We ran r2SCAN on LaMgPtAl (No. 38) and found that its Bader partial charge averaged over La sites is 1.32 e, its Bader partial charge averaged over Mg sites is 1.37 e, its Bader partial charge averaged over Pt sites is -3.35 e and its Bader partial charge averaged over Al sites is 0.66 e.
When HfZrSeS<sub>5</sub> (No. 6) is calculated with HSE06 with spin–orbit coupling, the S (undoped, 900 K) is -268 μV/K.
When Ba4PdSn (C2/c) is calculated with r2SCAN, the number of electrons in occupied 5p states per Ba atom is 6.0, the DOS-weighted average of E − E<sub>F</sub> over occupied Ba 5p states is -14.48 eV, the number of electrons in occupied 4d states per Pd atom is 9.7, the DOS-weighted average of E − E<sub>F</sub> over occupied Pd 4d states is -2.77 eV, the number of electrons in occupied 5s states per Sn atom is 1.8 and the DOS-weighted average of E − E<sub>F</sub> over occupied Sn 5s states is -6.63 eV.
We ran r2SCAN on TaW<sub>8</sub>Mo<sub>3</sub> (No. 12) and found that its closest W–W contact distance is 2.72 Å, its first-neighbor distance r(W–Mo) is 2.73 Å and its first-neighbor distance r(Ta–W) is 2.76 Å.
We ran r2SCAN with spin–orbit coupling on holes in In2O3 (Pbca) (remark: The holes are so heavy that they may hop rather than move in bands, which the calculation assumes) and found that its (PF/τ)_max (300 K) is 20 ×10¹⁰ W/(m K² s).
We ran r2SCAN+rVV10 on melt-quenched amorphous hafnium aluminum lanthanum zirconium oxynitride (Hf<sub>0.46</sub>Al<sub>0.26</sub>La<sub>0.15</sub>Zr<sub>0.13</sub>O<sub>1.013</sub>N<sub>0.522</sub>) (remark: a learned potential made the glass; this method failed its lab check; its conductivities tend to be low) and found that its κ<sub>AF</sub>(100 K) is 0.360 W/m-K, its κ<sub>AF</sub>(150 K) is 0.499 W/m-K, its κ<sub>AF</sub>(200 K) is 0.608 W/m-K, its κ<sub>AF</sub>(250 K) is 0.688 W/m-K, its κ<sub>AF</sub>(400 K) is 0.823 W/m-K and its κ<sub>AF</sub>(500 K) is 0.865 W/m-K.
When La<sub>2</sub>Ni<sub>3</sub>CuGe<sub>4</sub> (No. 115) is calculated with r2SCAN, the electric field gradient (EFG) V<sub>zz</sub> at lanthanum nuclei is 4.23 ×10²¹ V/m², the EFG asymmetry parameter η at the La site is 0.35, the absolute value of the nuclear quadrupole coupling constant of lanthanum is 21.1 MHz, the highest-frequency La NQR line is 4.46 MHz, the electric field gradient (EFG) V<sub>zz</sub> at copper nuclei is 0.14 ×10²¹ V/m² and the EFG asymmetry parameter η at the Cu site is 0.00.
When BaSrNiWO<sub>6</sub> (No. 216) is calculated with r2SCAN+U, the ΔH<sub>f</sub> is -2.61 eV per atom.
When SrMn4O8 (C2/m) is calculated with r2SCAN+U, the bulk elastic modulus is 83 GPa.
We ran r2SCAN+rVV10 on Mg(ClO<sub>3</sub>)<sub>2</sub>·2H<sub>2</sub>O (No. 14) and found that its first moment of the normalized magnesium partial phonon density of states is 315 1/cm, its first moment of the normalized hydrogen partial phonon density of states is 1670 1/cm, its first moment of the normalized chlorine partial phonon density of states is 494 1/cm and its first moment of the normalized oxygen partial phonon density of states is 432 1/cm.
When mobile electrons in PbCdOCl<sub>2</sub> (No. 14) is calculated with r2SCAN with spin–orbit coupling, the (PF/τ)_max (300 K) is 7.8 ×10¹⁰ W/(m K² s), the (PF/τ)_max (600 K) is 15 ×10¹⁰ W/(m K² s) and the (PF/τ)_max (900 K) is 17 ×10¹⁰ W/(m K² s).
We ran HSE06 with spin–orbit coupling on mobile electrons in Hg<sub>2</sub>CdTeSe<sub>2</sub> (No. 36) and found that its Seebeck coefficient α for a doping density of 1e+18/cm³ at 900 K is -164 μV/K and its Seebeck coefficient α for a doping density of 1e+19/cm³ at 900 K is -113 μV/K.
When a (211)-oriented surface of Y<sub>12</sub>Ni<sub>6</sub>Sn (No. 204) (terminated by Y over a half layer of Y and Ni) is calculated with r2SCAN, the work function Φ is 3.05 eV.
When the (010) surface of FeAsTe (P21/c) (12.1 Å film) is calculated with PBEsol, the surface energy per unit area is 1.24 J/m2.
When PbSi<sub>3</sub>Ge<sub>8</sub> (No. 1) is calculated with r2SCAN, the ΔH<sub>f</sub> is 0.08 eV per atom.
When a Bi antisite on the Ta site (BiTa) in alpha-BiTaO<sub>4</sub> is calculated with r2SCAN with HSE06 band edges (remark: further charges may be stable), the zero-phonon line energy E<sub>ZPL</sub> for capture of an electron by the defect with charge -1 is 2.32 eV, the Franck-Condon shift d<sub>FC</sub> for capture of an electron by a center of charge -1 is 0.82 eV, the mean phonon energy ħω for electron capture at q = -1 is 72 meV, the lower bound on the electron–phonon coupling strength (Huang–Rhys S) for electron capture at defect charge -1 is 11.3, the classical electron capture barrier for charge state -1 is 0.69 eV and the luminescence band maximum for radiative capture of an electron by the defect with charge -1 is 1.50 eV.
We ran r2SCAN on RhCuGe (No. 129) and found that its partial DOS of Rh 4d states at E<sub>F</sub> per eV and Rh atom is 0.16, its partial DOS of Cu 3d states at E<sub>F</sub> per eV and Cu atom is 0.041, its partial DOS of Ge 4s states at E<sub>F</sub> per eV and Ge atom is 0.033 and its partial DOS of Ge 4p states at E<sub>F</sub> per eV and Ge atom is 0.15.
We ran r2SCAN on a (0001)-oriented surface of hexagonal close-packed Zn (terminated by Zn over Zn) and found that its work function Φ is 4.11 eV. As measured, it has a work function of 4.26 eV ((0001) face, photoelectric).
When Rb<sub>2</sub>Pd<sub>2</sub>NpSe<sub>4</sub> (No. 12) is calculated with r2SCAN+rVV10, the density of states at the Fermi level with spin-orbit coupling is 0.41 per eV per atom.
We ran r2SCAN on SrAu2ZnGa2 (P-3m1) and found that its electric field gradient (EFG) V<sub>zz</sub> at strontium nuclei is -1.91 ×10²¹ V/m², its EFG asymmetry parameter η at the Sr site is 0.00, its absolute value of the nuclear quadrupole coupling constant of strontium is 14.1 MHz, its highest-frequency Sr NQR line is 2.35 MHz, its electric field gradient (EFG) V<sub>zz</sub> at zinc nuclei is 2.32 ×10²¹ V/m² and its EFG asymmetry parameter η at the Zn site is 0.00.
We ran HSE06 on RbNaI2O6 (Pm) and found that its atomic volume is 18.8 Å³/atom.
We ran r2SCANh on ZnV<sub>3</sub>O<sub>7</sub> (No. 62) and found that its atomic volume is 12.1 Å³/atom.
We ran HSE06 on LiAlSnS<sub>4</sub> (No. 82) and found that its theoretical band gap is 3.65 eV.
We ran PBEsol on HfZrTaTiO<sub>8</sub> (No. 3) and found that its density of states N(E) averaged over approximately E<sub>F</sub> ± 0.4 eV is 0.401 states/eV per atom, its electron spin polarization in an energy window around E<sub>F</sub> is 46.71 %, its maximum local spin moment is 0.465 Bohr magnetons and its enthalpy of mixing ΔH<sub>mix</sub> from the C222 end members Hf<sub>2</sub>TaTiO<sub>8</sub> and Zr<sub>2</sub>TaTiO<sub>8</sub> is 0.642 meV/atom.
When Ge<sub>3</sub>Si<sub>13</sub> (No. 1) is calculated with r2SCAN with spin–orbit coupling (remark: The undoped crystal's own electrons and holes change the coefficient by 10 μV/K or more up to 10¹⁹ per cm³ at 900 K, and the second set's often at heavier doping and lower temperature too. Those values hang on the gap, and on giving electrons and holes the same relaxation time. r2SCAN usually makes a gap too narrow. HSE06 gives these bands a gap of 1.07 eV), the carrier concentration n = p in the undoped material at 600 K is 6e+16 cm⁻³ and the carrier concentration n = p in the undoped material at 900 K is 1.3e+18 cm⁻³.
When Ni<sub>3</sub>IrGa<sub>2</sub> (No. 10) is calculated with r2SCAN, the partial DOS of Ni 3d states at E<sub>F</sub> per eV and Ni atom is 0.74, the partial DOS of Ir 5d states at E<sub>F</sub> per eV and Ir atom is 0.96, the partial DOS of Ga 4s states at E<sub>F</sub> per eV and Ga atom is 0.056 and the partial DOS of Ga 4p states at E<sub>F</sub> per eV and Ga atom is 0.20.
We ran revPBE+D3 on alpha-FeP<sub>4</sub> (No. 14) and found that its ΔH<sub>f</sub> is -0.52 eV per atom.
We ran r2SCAN on LaAgAl<sub>5</sub> (No. 123) and found that its atomic volume is 20.4 Å³/atom.
We ran HSE06 with spin–orbit coupling on mobile electrons in Cd<sub>3</sub>BeTe<sub>4</sub> (No. 121) and found that its Seebeck coefficient α for a doping density of 1e+18/cm³ at 600 K is -326 μV/K, its Seebeck coefficient α for a doping density of 1e+19/cm³ at 600 K is -148 μV/K and its Seebeck coefficient α for a doping density of 1e+20/cm³ at 600 K is -57 μV/K.
When a (10-1)-oriented surface of C<sub>6</sub>H<sub>3</sub>Li<sub>2</sub>N<sub>3</sub>O<sub>7</sub> (No. 4) (terminated by H (out of LiH) over H (out of NH), CO (out of LiCO<sub>2</sub>N), CH, a half layer of O, LiON (out of LiCO<sub>2</sub>N), C, O, N (out of NH), CON, Li (out of LiH) and O) is calculated with r2SCAN+rVV10, the Δz of surface H (positive away from the slab center) is -0.28 Å.
When antifluorite Mg<sub>2</sub>Si (+1% strain applied along the [111] axis) is calculated with LDA (VWN) (remark: doubtful: the gap is so narrow that the bands may be crossed or inverted), the theoretical smallest direct gap is 1.723 eV. In the lab, unstrained Mg2Si (Fm-3m) shows a smallest direct gap of 2.17 eV.
We ran PET-OMat-S (machine-learned potential) on a (11-20)-oriented surface of Zr<sub>4</sub>ZnInC<sub>2</sub> (No. 187) (d<sub>slab</sub> = 8.3 Å) and found that its surface energy per unit area is 1.69 J/m2.